formula; symmetry; system; method; remark; surface electron affinity χ [eV]; experimental value
orthorhombic Ta2NbO7F(110) slab; Cmmm; terminated by a half-occupied layer of F over O, from the bulk band edges; r²SCAN; -; 5.56; -
δ-tungstic oxide(010) slab; -; terminated by 2 O over W2O3, from the bulk band edges; HSE; -; 5.88; WO3 (P21/c): surface electron affinity = 6.4 eV
BaGa2O3S; Imm2; (010) surface, ending in Ba2S2 over 2 O, from the bulk band edges; r²SCAN; -; 2.09; -
monoclinic Ba2NdRuO6(001) slab; C2/m; terminated by a half-occupied layer of Nd over O, from the bulk band edges; r²SCAN; 4f levels left out; 1.36; -
orthorhombic inverse perovskite Sr3SiO(010) slab; -; terminated by a half-occupied layer of Sr over SrSi, from the bulk band edges; r2SCAN+rVV10; -; 1.84; -
monoclinic calcium pyroniobate (Ca2Nb2O7); P2_1; (100) surface, terminated by a half-occupied layer of O over Nb, from the bulk band edges; HSE; -; 2.86; -
rhombohedral PbNiF6(10-11) slab; R-3; terminated by a half-occupied layer of Ni over F, from the bulk band edges; r2SCAN+U; -; 7.77; -
monoclinic CdZnS2(010) slab; Cm; 3.9 Å thin film; GGA-PBEsol; -; 3.63; -
orthorhombic La2BiCuS5(001) slab; Pnma; terminated by Cu over S, from the bulk band edges; r²SCAN; -; 3.89; -
C11H18CdO10; P-1; (101) surface, ending in H (out of CdC11H5O5) over half a plane of H, O, 2 H, 2 H, half a plane of H, 2 O, CdC11H4O5 (out of CdC11H5O5) and 3 H, from the bulk band edges; HSE; -; 0.98; -
orthorhombic In2Ga3PAs4(010) slab; Imm2; 10.2 Å thin film; HSE; -; 4.18; -
double perovskite strontium nickel molybdate(100) slab; I4/m; terminated by O over O, from the bulk band edges; r2SCAN+U; -; 3.74; -